Calculated properties

Q: What does r²SCAN+rVV10 give for Tm3HoTl4S8 (R-3m, No. 166)?
A: The electron density-of-states effective mass is 1.1 m_0, the conduction band effective density of states N_c at 300 K is 2.8e+19 per cm³, the energy distance from the lowest conduction band to the next is 0.04 eV, the m_h* is 0.36 m_0, the m*_DOS,h is 0.42 m_0 and the N_v at 300 K is 6.8e+18 per cm³.

Q: What does LDA give for BaVI4 (P2/m) (spins 120° spiral)?
A: The magnetic moment is 0.00 Bohr magnetons per atom.

Q: What does r²SCAN+rVV10 with HSE06 band edges give for C on As's site in Mg2SnSiAs4 (I-4) (in the growth that favours it most) (remark: further charges may be stable)?
A: The formation energy at the VBM for charge state 0 is 3.42 eV and the formation energy at the VBM for charge state -1 is 3.60 eV.

Task: estimate the r²SCAN result for AlLa (Cmcm, No. 63).
Answer: worst-axis ρ_0λ 55.3 ×10⁻¹⁶ Ω m²